First-principles data

When RuS2(100) [Pa-3] covered by Ba2SnO4(001) [I4/mmm] is calculated with r²SCAN+rVV10, the ideal work of separation is 0.55 J m⁻², the d_min (film–substrate) is 3.23 angstrom and the interface dipole is -1.02 eV. When CaNbSi2O7 (space group C2, monoclinic) is calculated with r²SCAN and HSE06, the piezoelectric stress coefficient e_33 maximized over crystal orientation is 0.59 C/m2, the maximum longitudinal piezoelectric strain coefficient is 4.4 pC/N, the maximum shear piezoelectric response d_shear is 9.7 pC/N, the absolute value of the hydrostatic piezoelectric modulus d_h is 1.5 pC/N, the maximum longitudinal piezoelectric voltage coefficient g_33* is 43.8 mV m/N and the maximum piezoelectric coupling k² for the thickness mode is 1.6 %. We ran hybrid DFT (HSE06) on O vacancy in Y4Ga2O9 (space group P21/c) (site 4e at 0.32 0.73 0.39) (remark: further charges may be stable) and found that its charge-state transition level (0/+2) referenced to the VBM is 3.02 eV and its charge-state transition level (0/+2) under the CBM is 2.32 eV. We ran DFT (r2SCAN) on Nb3Zn2N (space group P4132, cubic) and found that its PDOS(E_F) of niobium 4d orbitals per eV per atom of Nb is 0.33, its PDOS(E_F) of zinc 3d orbitals per eV per atom of Zn is 0.011 and its PDOS(E_F) of nitrogen 2p orbitals per eV per atom of N is 0.042. When HfOsSi (space group P-62m, hexagonal) is calculated with DFT (r2SCAN), the ⟨q_Bader⟩(Hf) is 1.73 e, the ⟨q_Bader⟩(Os) is -1.32 e and the ⟨q_Bader⟩(Si) is -0.40 e. When GdCuAs2 (space group P4/nmm, tetragonal) is calculated with DFT (r2SCAN), the magnitude of the Cu quadrupole coupling constant is 4.56 MHz and the position of the highest-frequency peak in the copper NQR spectrum is 2.28 MHz. When Mn2V3W(PO4)6 (space group P1, triclinic) is calculated with r²SCAN+U, the E above hull is 18 meV per atom and the D_calc is 3.75 g/cm^3. When ordered MgSe0.25Te0.75 (space group R3m, rhombohedral) (same cell size and shape as Mg4STe3) is calculated with DFT (r2SCAN) (remark: without LO-TO splitting), the highest phonon wavenumber at q = 0 (without LO–TO splitting) is 319 1/cm. We ran DFT (r2SCAN) on La2Rh6B (space group Fm-3m, cubic) and found that its free-carrier plasma frequency is 5.37 eV, its root-mean-square Fermi velocity is 4.76 ×10⁵ m/s and its ρ·λ is 8.65 ×10⁻¹⁶ Ω m². When the (11-1) surface of Cu5Ge2Se7 (space group C2) is calculated with DFT (r2SCAN), the specific surface energy is 0.5 J m⁻². When Y3PTe2 (space group P-3m1) is calculated with r²SCAN+rVV10, the compression modulus is 73 GPa. When ZrNiSi (space group P-62m) is calculated with SG4, the softest optical mode frequency at q = 0 (negative if unstable) is 124.0 1/cm. When Sr2MnTaO6 (space group C2/m) is calculated with r²SCAN+U, the conduction-band effective mass along b is 0.70 m₀, the electron mass 2° off the [101] direction is 0.72 m₀ and the electron mass 2° off the [10−1] direction is 5.1 m₀. We ran DFT (r2SCAN) on Y6Al2Sn (space group Immm) and found that its enthalpy of formation is -0.4 eV per atom. When MgPd3 (space group Pmmn, orthorhombic) is calculated with DFT (r2SCAN), the free-carrier plasma frequency is 3.33 eV, the root-mean-square Fermi velocity is 3.20 ×10⁵ m/s, the ρ·λ is 17.8 ×10⁻¹⁶ Ω m², the plasma frequency along the direction where it is lowest is 2.49 eV, the maximum plasma frequency is 3.76 eV and the electrical resistivity times electron mean free path (ρ·λ) for transport along the best axis is 13.9 ×10⁻¹⁶ Ω m². When C(i)^{0} in AuAgSb (space group F-43m, cubic) (24-atom host supercell) is calculated with DFT (LDA), the DOS within ~0.4 eV of E_F is 0.373 states/eV per atom. When the Ca(Al)–Zn(Al) complex in corundum (Al2O3) is calculated with DFT (r2SCAN) (remark: the host may rearrange around Ca_Al–Zn_Al(+1)), the charge-state transition level (0/+1) referenced to the VBM is 0.13 eV. We ran PBE0 on the F(O)–W(Hf) complex in ordered Hf0.5Zr0.5O2 (space group Pc, monoclinic) (ordered alloy) (remark: some electrons of F_O–W_Hf(-2) may be the host's own; some electrons of F_O–W_Hf(-5) may be the host's own; F_O–W_Hf(-5) may not be converged) and found that its charge-state transition level (-5/-2) referenced to the VBM is 5.60 eV. When Ga3AlN3P (space group R3m, rhombohedral) (Cm ordering, 50% unlike pairs) is calculated with DFT (r2SCAN), the average volume per atom is 13 Å³ per atom. We ran DFT (r2SCAN) on YPS (space group Pnma, orthorhombic) (evaluated at temperature T = 600 K) and found that its intragranular κ_lat along the a axis (grain size 100 nm) is 2.9 W/(m·K), its intragrain lattice thermal conductivity along b for a grain size of 100 nm is 3.7 W/(m·K) and its intragranular κ_lat along the c axis (grain size 100 nm) is 1.5 W/(m·K). When AgAlSTe (space group I212121) is calculated with DFT (PBEsol), the enthalpy of formation is -0.5 eV per atom. When Hf4RhAl (space group I422) is calculated with DFT (r2SCAN), the Hf 5d orbital occupancy per atom is 3.0, the normalized first moment of the occupied Hf 5d projected density of states about E_F is -1.59 eV, the Rh 4d orbital occupancy per atom is 8.3, the normalized first moment of the occupied Rh 4d projected density of states about E_F is -3.17 eV, the Al 3p orbital occupancy per atom is 2.5 and the normalized first moment of the occupied Al 3p projected density of states about E_F is -2.57 eV. We ran DFT (r2SCAN) on Pt7Au (space group Fm-3m) and found that its Pt–Au nearest-neighbor distance is 2.80 angstrom and its shortest Pt–Pt distance is 2.80 angstrom. When BaSrZrNbO6 (space group F-43m, cubic) is calculated with DFT (r2SCAN), the compression modulus is 175 GPa. When BiRhTe (space group Pbca, orthorhombic) is calculated with r²SCAN+rVV10, the D_calc is 10.25 g/cm^3 and the atomization energy per atom is 4.06 eV per atom. Experimentally, BiRhTe (pyrite type) has a density of 10.61 g/cm³ (298 K, X-ray density). We ran r²SCAN+D3(BJ)-ATM on NaLuBi2O6 (space group R3, rhombohedral) and found that its conduction-band effective mass is 0.53 m₀. We ran DFT (r2SCAN) on La2RuAu (space group P2/m, monoclinic) and found that its ⟨q_Bader⟩(La) is 1.29 e, its ⟨q_Bader⟩(Ru) is -1.40 e and its ⟨q_Bader⟩(Au) is -1.18 e. We ran DFT (PBEsol) on ScCuCoGa (space group F-43m) and found that its softest optical mode frequency at q = 0 (negative if unstable) is 125.9 1/cm, its λ is 0.502 and its 300 K electron mean free path is 3.401 nm. When Ba3Pd6In5 (space group Immm, orthorhombic) is calculated with DFT (r2SCAN), the shear modulus is 17 GPa and the Young's modulus is 46 GPa. When La2Rh4Sn3 (space group Cmce) is calculated with DFT (r2SCAN), the 450 nm reflectance is 46 %, the 550 nm reflectance is 51 %, the 633 nm reflectance is 52 % and the 650 nm reflectance is 52 %. We ran r²SCAN+rVV10 shifted to the HSE06 gap on Cs2CaMgBi2 (space group P-4m2, tetragonal) and found that its calculated optical absorption onset relative to E_g is 0.17 eV, its direct absorption edge (α = 10 μm⁻¹) is 2.27 eV, its direct contribution to the absorption coefficient at 589 nm is 5.9 per μm and its ideal solar cell efficiency for a 0.5 μm thick absorber with direct absorption only is 27.2 %. When the (011) facet of ZrAsS (space group Immm, orthorhombic) is calculated with the study of adsorption in HSE06+D4 (starting from r²SCAN+rVV10's structures), the ΔE_ads of H (HSE06-D4) is 0.36 eV.